First-principles data

Crystal	Space group	System	Theory	Remark	Result
strontium calcium titanium oxide SrCaTiO4	Cmcm, No. 63	-	rigid-ion Morse (force field)	without LO-TO splitting	top optical phonon 886 cm-1
CaMg3Bi3 intermetallic	R-3, No. 148	-	r2SCAN+rVV10	-	nearest neighbours (Mg–Bi) 2.90 Å; nearest neighbours (Ca–Bi) 3.25 Å
Cd3PI2Br	Pm	-	r2SCAN+rVV10	-	mean Bader basin volume (Cd) 23.2 Å³; mean Bader basin volume (P) 30.2 Å³; mean Bader basin volume (I) 49.0 Å³; mean Bader basin volume (Br) 39.9 Å³
La4In intermetallic	P21/c, No. 14	-	r²SCAN	-	elastic constant (C11) 47.2 GPa; elastic constant (C12) 24.9 GPa; elastic constant (C13) 19.1 GPa; elastic constant (C22) 63.4 GPa; elastic constant (C23) 24.0 GPa; elastic constant (C33) 59.5 GPa
AcCoSeO6	P312, No. 149	-	r2SCAN+U	-	distance to the next valence band 0.23 eV
cerium neodymium nitride CeNdN2	R-3m, No. 166	-	r²SCAN	-	volume 17 Å³/atom
Mn2Pd5Au5 intermetallic	C2/m, No. 12	-	r²SCAN	-	elastic constant (C11) 203 GPa; elastic constant (C12) 138 GPa; elastic constant (C13) 135 GPa; elastic constant (C22) 197 GPa; elastic constant (C23) 140 GPa; elastic constant (C33) 201 GPa
bismuth indium sulfide Bi3InS6	R3m, No. 160	S vacancy defect, 3a site (0, 0, 0.41), most favorable growth conditions for the defect	r2SCAN+rVV10 with HSE06 band edges	-	formation energy with Fermi level in mid gap 0.45 eV
niobium ruthenium arsenide NbRuAs	P-62m, No. 189	-	HSE06	-	sizes of the largest moments within atomic spheres (Nb) 0.22 μB; sizes of the largest moments within atomic spheres (Ru) 0.17 μB
lithium tantalum oxide Li2TaO3	C2/m, No. 12	atomic ordering with C2/m symmetry	SevenNet-l3i5 (machine-learned potential)	-	bulk modulus 77 GPa
Y6P5F	C2/m, No. 12	-	r²SCAN	-	elastic constant (C46) 9.6 GPa
Pu2Ir	P-62m	-	PBEsol	doubtful: the result may have an error that comes from the set-up or the analysis	mean distance from the Ir site to its first shell of neighbours 2.874 Å
zinc-blende mercury(II) selenide	-	uniaxial strain ε = -1.5% along [111]	Stillinger-Weber (force field)	-	lowest optical phonon at the zone centre (negative if imaginary) 216.5 cm⁻¹
Ca5Si2N6	C2/m, No. 12	-	r²SCAN	-	electron density of states mass 1.9 m_e; effective density of conduction states at 300 K 6.8e+19 per cm³; distance to the next conduction band 0.08 eV; hole mass 1.7 m_e; hole density of states mass 3.0 m_e; effective density of valence states at 300 K 1.3e+20 per cm³
anti-Ruddlesden-Popper Ca4Sb2O	I4/mmm	Se on Sb's site	r2SCAN+rVV10 with HSE06 band edges	-	transition level above valence band (+1/0) 1.53 eV; transition level below conduction band (+1/0) 0.01 eV
barium copper nitride BaCuN	P-1, No. 2	O atom occupying a N lattice site (site 1 of 2), 1/12 substitution	r²SCAN	-	computed gap between filled and empty levels 0.000 eV